First-principles data

## Ni3Nb2S8 [P-3m1, no. 164]
HSE06+D3(BJ) results
remark: not the ground state
magnetic moment: 6.00 μB per formula unit

## Pd2MnPb [Fm-3m, no. 225]
r2SCAN results
magnetic moment: 4.50 μB per formula unit

## CaPbLaF7 [Imm2, no. 44]
r2SCAN results
magnetic moment: 0.00 μB per formula unit

## Fe3Sn [P63/mmc, no. 194]
r2SCAN results
magnetic moment: 7.56 μB per formula unit

## spinel cadmium chromium selenide
vdW-DF2 results
magnetic moment: 6.00 μB per formula unit

## SrMg2P2 [P-3m1, no. 164]
r2SCAN results
magnetic moment: 0.00 μB per formula unit

## Cr4AlN3 [P63/mmc]
TPSS results
remark: another spin order may be lower
magnetic moment: 7.80 μB per formula unit

## Fe8Co3Cu [P4/mmm]
r2SCAN results
magnetic moment: 26.95 μB per formula unit

## ScAl3C3 [P63/mmc, no. 194]
r2SCAN+rVV10 results
magnetic moment: 0.00 μB per formula unit

## eldfellite-type NaV(SO4)2
r2SCAN+U results
magnetic moment: 0.00 μB per formula unit

## Cu5SnSb3 [Imm2, no. 44]
LDA results
magnetic moment: 0.00 μB per formula unit

## EuTlHfF7 [Cmcm]
PBE+U results
remark: another spin order may be lower
magnetic moment: 7.0 μB per formula unit

## GeV4S8 [F-43m]
r2SCAN results
remark: the magnetic order is undecided
magnetic moment: 0.00 μB per formula unit

## IrMoO5 [P-1]
r2SCAN+rVV10 results
remark: the magnetic order is undecided
magnetic moment: 0.03 μB per formula unit

## Th2SnON [I-4m2]
LDA results
magnetic moment: 0.00 μB per formula unit

## MgB2 [I41/amd]
r2SCAN+rVV10 results
magnetic moment: 0.00 μB per formula unit